Mn3TiS6 [#146]
functional: DFT-r2SCAN
worst-axis ρ_0λ: 108 ×10⁻¹⁶ Ω m²
current spin polarization: 100 %

BaHfSi3O9 [P-6c2]
functional: DFT-r2SCAN
high-frequency dielectric constant: 2.82
ε_0 − ε_∞: 5.81
optical refractive index: 1.68
birefringence magnitude: 0.003
below-bandgap Fresnel reflectance: 0.064
electronic dipole polarizability: 17.9 Å³ per formula unit

La3AgAl3Si2 [P-62m]
functional: DFT-r2SCAN
5d-projected local density of states at the Fermi level per eV per lanthanum atom: 0.63
4f-projected local density of states at the Fermi level per eV per lanthanum atom: 0.078
4d-projected local density of states at the Fermi level per eV per silver atom: 0.13
3p-projected local density of states at the Fermi level per eV per aluminum atom: 0.30
3p-projected local density of states at the Fermi level per eV per silicon atom: 0.30

Sc2CrN3 [#12]
functional: DFT-PBEsol
modulus of rigidity (Hill average): 169.5 GPa
isotropic Young's modulus in the Voigt–Reuss–Hill (VRH) scheme: 404.6 GPa
maximum spin magnetic moment on a single atom: 2.284 μ_B
isotropic Poisson ratio (VRH): 0.194
aggregate compressional wave velocity V_P: 9.475 km s⁻¹
isotropic aggregate V_S: 5.839 km s⁻¹

RbScSiSe4 [#11]
functional: r2SCAN+rVV10
CBM effective mass: 1.30 m0

Cs2PdF6 [Fm-3m]
functional: DFT-r2SCAN
average phonon frequency of the Cs atoms: 60 cm⁻¹
average phonon frequency of the Pd atoms: 269 cm⁻¹
average phonon frequency of the F atoms: 293 cm⁻¹

NiFe2(PO4)3 [#167]
functional: r2SCAN+U
g(E_F): 0.41 per eV per atom

Tl2HoInI6 [#146]
functional: r2SCAN+rVV10
m_e* (∥ ab): 2.1 m0
electron mass parallel to the c-axis: 1.1 m0